B2 CoFe in Pm-3m by PET-OMat-S (machine-learned potential) -> unit-cell volume 22.96 Å³, number of formula units Z 1
WAlO4 in I41/a by r2SCAN meta-GGA -> unit-cell volume 487.0 Å³, number of formula units Z 8, volume per atom 10.15 Å³
K3Pa2NpN6 in C2/m by r2SCAN meta-GGA -> unit-cell volume (Z = 2) 423.8 Å³
AgCu2Sn in Cmcm by DFT (PBEsol) -> unit-cell volume (16 atoms) 245.1 Å³